DFT results

Calculations on K2AgUSe4 in P2/m with HSE yield a theoretical E_g of 0.60 eV.
Calculations on VNb₃Ba₄O₁₂ in Im3̄m, No. 229 with r2SCAN+U yield an ε″ (interband, 0.5 eV) of 0.57, an ε″ (interband, 0.75 eV) of 0.01, an ε″ (interband, 1 eV) of 0.44, an ε″ (interband, 1.25 eV) of 20, an ε″ (interband, 1.5 eV) of 7.3 and an ε″ (interband, 2 eV) of 1.9.
Calculations on Sn₂In₂Ag₇ in C2/m, No. 12 with r²SCAN yield a CIE L* of 89, a color coordinate a* of 1, a CIELAB b* (+ yellow, − blue) of 0.00 and a C* of 1.
Calculations on Pd₇CaSr₂B₂ in R3̄m, No. 166 with r²SCAN yield a CIE L* of 77, a color coordinate a* of -1, a CIELAB b* (+ yellow, − blue) of 3 and a C* of 4.
Calculations on SnZnTe2 in P3m1 with r²SCAN yield a m_h* (harmonic average over directions) of 0.233 m0.
Calculations on the (201̄) Mg(ClO₄)₂·2H₂O surface in C2/m, No. 12 (top layer 2 H, then O, from the bulk band edges) with HSE yield a surface IP of 9.07 eV.
With r²SCAN, we obtain for PdIr₃Zr₄ in Pm, No. 6 a bandgap calculated with spin–orbit coupling (SOC) of 0.00 eV.
Calculations on TlLa2AgS4 in Cmcm with r2SCAN+rVV10 yield a mean net atomic charge of Tl from Bader analysis of 0.66 e, a mean net atomic charge of Ag from Bader analysis of 0.28 e, a mean net atomic charge of La from Bader analysis of 1.90 e and a mean net atomic charge of S from Bader analysis of -1.19 e.
Calculations on PaNaCsS₃ in P2₁/m, No. 11 with r2SCAN+rVV10 shifted to the HSE06 gap yield a refractive index n at 29° from [100] (λ = 589 nm) of 2.04, a refractive index n for 589 nm light polarised at 43° to the c axis of 2.24 and a n_b(589 nm) of 2.35.
With r2SCAN+rVV10, we obtain for GaBiTl₂I₆ in R3, No. 146 a principal EFG component V_zz at the Bi site of 0.72 ×10²¹ V/m², an asymmetry parameter of the electric field gradient at Bi of 0.00, a Bi quadrupolar coupling magnitude of 7.32 MHz, a highest Bi NQR frequency of 1.22 MHz, a principal EFG component V_zz at the Ga site of 0.38 ×10²¹ V/m² and an asymmetry parameter of the electric field gradient at Ga of 0.00.
With r2SCAN+U and HSE06, we obtain for MnMgF₄ in C2/c, No. 15 a strongest IR peak position of 395 cm-1, an IR intensity of the most intense mode of 330 km/mol, a total IR intensity of 1577 km/mol and an ω_LO,max of 581 cm-1.
With r2SCAN with HSE06 band edges, we obtain for Zr at the Sm position in Al₃SmPb₂O₈ in Pn3̄m, No. 224 (remark: further charges may be stable; The perfect crystal gains by a distortion that a defect or a carrier set off in another calculation, so it is probably unstable at 0 K, and these numbers are for the undistorted form) a spectral width of the emission at T = 300 K (h⁺ capture, initial q = 0) of 0.59 eV.